Computed values

RbAg3Br4 (I-42m, no. 121); HSE06 hybrid DFT; theoretical band gap Eg 1.96 eV
Sr2CaSn6 (C2/m); r2SCAN meta-GGA; real part ε1 of the complex permittivity for 633 nm light -1.1; absorptive part ε2 of the complex permittivity for 633 nm light 25
Ba2TaNbO6 (Fm-3m, no. 225); HSE06 hybrid DFT; density of states N(E) averaged over approximately EF ± 0.4 eV 0.218 states/eV per atom
SrCaNF (R3m, no. 160); r2SCAN meta-GGA; electron band mass 0.41 mₑ
Mg5Rh4Ir (P4/mmm, no. 123); r2SCAN meta-GGA; average Mg Bader charge 1.59 e; average Rh Bader charge -1.55 e; average Ir Bader charge -1.75 e
forsterite (Mg2SiO4) (Pnma); r2SCAN+rVV10; D_calc 3.26 g/cm3; energy above the convex hull of competing phases -24 meV/atom; cohesive energy 5.96 eV per atom; vs expt.: density = 3.2136 g/cm³ (forsterite (olivine type), 298 K, X-ray density, X-ray diffraction)
Pm-3m SrZrO3(110) on P213 ZrOS(110); r2SCAN+rVV10 with HSE06 band edges; ΔEv (film relative to the substrate) -1.25 eV; ΔEc (film relative to the substrate) 0.11 eV
Mg3Y3RhAgAu (P-6, no. 174); MN12-SX; density of states N(E) averaged over approximately EF ± 0.2 eV 0.691 states/eV per atom
YAlC (Cmcm); r2SCAN, from the optical spectrum; plasma frequency of the conduction electrons 2.73 eV
SrAl4O7 (C2/c, no. 15), Ba_Sr center, 1 out of 4; r2SCAN+D3(BJ); theoretical largest spacing between adjacent energy levels near the Fermi level 4.463 eV; theoretical electronic gap between occupied and empty levels 4.463 eV; vs expt.: SrAl4O7 (C2/c): optical gap = 5.11 eV (powder, doped with 15% Dy3+, combustion synthesis, UV absorption)
Hf3NbGa2 (Cmmm, no. 65); r2SCAN meta-GGA (remark: metallic, and in good metals electrons carry most of the heat); B/G ratio 2.15; longitudinal sound velocity vL 4.28 km s⁻¹; transverse elastic wave velocity vt 2.29 km s⁻¹; average elastic wave velocity vm 2.56 km s⁻¹; Debye temperature θD 287 K; minimal lattice thermal conductivity (k_min) 0.70 W/mK
Ta2Mn3Ge (P63/mmc), double counting: fixed, bands: r2scan, kelvin: 600; r2SCAN+DMFT at 600 K with a fixed double counting; spectral weight on magnetic ions normalised to the total at the poorer edge of the DMFT energy gap, assigned 0 if there is no gap or a broad band sets it 0.00 %
bilayer NbF4; r2SCAN+rVV10 (remark: this method failed a lab check: normal stiffness); normal stiffness Kn 109.4 GPa/nm
B6C (R-3m, no. 166), temp. 300 K; r2SCAN meta-GGA; third-order force as a percentage of the second-order force for classical thermal displacements 13; percentage share of four-phonon interactions in the scattering of heat-conducting phonons 1; coherences' conductivity κC as a percentage of total lattice thermal conductivity 0.00
Al2CoRh3Ni2 (Fmmm, no. 69); DFT (PBEsol); density of states N(E) averaged over approximately EF ± 0.4 eV 1.055 states/eV per atom; spin polarization near EF -25.46 %; Hill shear modulus 92.92 GPa; Hill-averaged Young's modulus 244.0 GPa; highest zone-center phonon frequency of the computed cell 381.3 cm^-1; largest local spin magnetic moment μ_spin 1.300 μB
Ca(HSeO3)2·H2O (P-1, no. 2), temp. 300 K; r2SCAN meta-GGA; lattice thermal conductivity along the a axis 1.6 W/mK; b-direction phonon thermal conductivity kph 2.0 W/mK